Computed values

We ran r2SCAN meta-GGA on NaBN2H6 [P21/c] and found that its elastic constant (C44) is 14.0 GPa, its elastic constant (C55) is 10.5 GPa, its elastic constant (C66) is 7.5 GPa, its elastic constant (C15) is 2.1 GPa, its elastic constant (C25) is -2.9 GPa and its elastic constant (C35) is -7.5 GPa.
When Ca3LaP3 [P213, #198] is calculated with r2SCAN meta-GGA, the elastic constant (C11) is 114 GPa, the elastic constant (C12) is 24.8 GPa and the elastic constant (C44) is 26.8 GPa.
We ran r²SCAN+U on Mg3Fe3(PO4)4 [P1, #1] and found that its elastic constant (C11) is 209 GPa, its elastic constant (C12) is 69.0 GPa, its elastic constant (C13) is 68.5 GPa, its elastic constant (C22) is 105 GPa, its elastic constant (C23) is 33.6 GPa and its elastic constant (C33) is 121 GPa.
We ran r2SCAN meta-GGA on Pd8Te [I4/mmm] and found that its elastic constant (C11) is 253 GPa, its elastic constant (C12) is 101 GPa, its elastic constant (C13) is 157 GPa, its elastic constant (C33) is 193 GPa, its elastic constant (C44) is 54.7 GPa and its elastic constant (C66) is 6.0 GPa.
We ran r2SCAN meta-GGA on LaPt2Si2 [P4/nmm, #129] and found that its elastic constant (C11) is 242 GPa, its elastic constant (C12) is 78.3 GPa, its elastic constant (C13) is 126 GPa, its elastic constant (C33) is 228 GPa, its elastic constant (C44) is 77.8 GPa and its elastic constant (C66) is 22.9 GPa.
We ran r2SCAN meta-GGA on V12AuGa3 [Pmmm, #47] and found that its elastic constant (C11) is 276 GPa, its elastic constant (C12) is 76.7 GPa, its elastic constant (C13) is 69.7 GPa, its elastic constant (C22) is 276 GPa, its elastic constant (C23) is 76.0 GPa and its elastic constant (C33) is 259 GPa.
When PbWO3(SeO3) [P-1, #2] is calculated with r2SCAN meta-GGA, the elastic constant (C11) is 78.1 GPa, the elastic constant (C12) is 42.6 GPa, the elastic constant (C13) is 28.1 GPa, the elastic constant (C22) is 233 GPa, the elastic constant (C23) is 33.6 GPa and the elastic constant (C33) is 65.0 GPa.
When La3Ga5NbO14 [C2, #5] is calculated with r2SCAN meta-GGA (remark: elastically unstable), the elastic constant (C46) is 27.2 GPa.
We ran r2SCAN meta-GGA on Hf3Ir2Sn3 [P-62m, #189] and found that its elastic constant (C11) is 233 GPa, its elastic constant (C12) is 109 GPa, its elastic constant (C13) is 114 GPa, its elastic constant (C33) is 195 GPa and its elastic constant (C44) is 76.5 GPa.
We ran r²SCAN+U on LaMoO4 [C2/c] and found that its elastic constant (C46) is 2.6 GPa.
When TmAlSi [Cmcm, #63] is calculated with r2SCAN meta-GGA, the elastic constant (C44) is 64.6 GPa, the elastic constant (C55) is 56.7 GPa and the elastic constant (C66) is 97.8 GPa.
When Y3Sb2Te [P-3m1, #164] is calculated with r²SCAN+rVV10, the elastic constant (C11) is 117 GPa, the elastic constant (C12) is 33.0 GPa, the elastic constant (C13) is 47.3 GPa, the elastic constant (C33) is 99.9 GPa, the elastic constant (C44) is 56.5 GPa and the elastic constant (C14) is 21.1 GPa.
When Mg2GaPN4 [Pmn21, #31] is calculated with r2SCAN meta-GGA, the elastic constant (C11) is 333 GPa, the elastic constant (C12) is 95.2 GPa, the elastic constant (C13) is 79.4 GPa, the elastic constant (C22) is 318 GPa, the elastic constant (C23) is 107 GPa and the elastic constant (C33) is 321 GPa.
When CuPd2S4 [Fd-3m, #227] is calculated with r2SCAN meta-GGA, the elastic constant (C11) is 135 GPa, the elastic constant (C12) is 88.9 GPa and the elastic constant (C44) is 37.6 GPa.
When CrTa2S6 [C2/m] is calculated with r²SCAN+rVV10, the elastic constant (C46) is 27.1 GPa.
We ran r²SCAN+rVV10 and r²SCAN on BaSe2S [P-421m, #113] and found that its elastic constant (C11) is 57.1 GPa, its elastic constant (C12) is 34.9 GPa, its elastic constant (C13) is 22.3 GPa, its elastic constant (C33) is 59.5 GPa, its elastic constant (C44) is 24.7 GPa and its elastic constant (C66) is 36.1 GPa.
We ran r2SCAN meta-GGA on NaCu2O2 [Pnma, #62] and found that its elastic constant (C44) is 23.5 GPa, its elastic constant (C55) is 23.3 GPa and its elastic constant (C66) is 53.1 GPa.
We ran r²SCAN+rVV10 on C22H24N2O6S [P1] and found that its elastic constant (C24) is 1.4 GPa, its elastic constant (C25) is -1.0 GPa, its elastic constant (C26) is -0.9 GPa, its elastic constant (C34) is 3.4 GPa, its elastic constant (C35) is 0.2 GPa and its elastic constant (C36) is -1.8 GPa.
We ran r2SCAN meta-GGA on ScNbPt2Sn2 [Pmn21, #31] and found that its elastic constant (C11) is 237 GPa, its elastic constant (C12) is 88.2 GPa, its elastic constant (C13) is 107 GPa, its elastic constant (C22) is 234 GPa, its elastic constant (C23) is 106 GPa and its elastic constant (C33) is 218 GPa.
When Ti2Nb8Mo [C2/m, #12] is calculated with r2SCAN meta-GGA, the elastic constant (C44) is 39.5 GPa, the elastic constant (C55) is 40.4 GPa, the elastic constant (C66) is 51.0 GPa, the elastic constant (C15) is 3.8 GPa, the elastic constant (C25) is 12.3 GPa and the elastic constant (C35) is -9.5 GPa.
When La2MnZrS6 [P21/c, #14] is calculated with r2SCAN meta-GGA, the elastic constant (C11) is 98.0 GPa, the elastic constant (C12) is 58.0 GPa, the elastic constant (C13) is 49.5 GPa, the elastic constant (C22) is 133 GPa, the elastic constant (C23) is 60.3 GPa and the elastic constant (C33) is 118 GPa.
When AgAl3 [R-3m] is calculated with r2SCAN meta-GGA, the elastic constant (C11) is 143 GPa, the elastic constant (C12) is 64.3 GPa, the elastic constant (C13) is 77.8 GPa, the elastic constant (C33) is 154 GPa, the elastic constant (C44) is 43.4 GPa and the elastic constant (C14) is -12.2 GPa.
We ran r²SCAN+rVV10 on La6Bi2As3Te [C2/m, #12] and found that its elastic constant (C11) is 145 GPa, its elastic constant (C12) is 21.8 GPa, its elastic constant (C13) is 25.6 GPa, its elastic constant (C22) is 111 GPa, its elastic constant (C23) is 59.2 GPa and its elastic constant (C33) is 106 GPa.
When Sc3RhGa3Ge2 [P-62m, #189] is calculated with r2SCAN meta-GGA, the elastic constant (C11) is 189 GPa, the elastic constant (C12) is 62.8 GPa, the elastic constant (C13) is 73.1 GPa, the elastic constant (C33) is 206 GPa and the elastic constant (C44) is 89.9 GPa.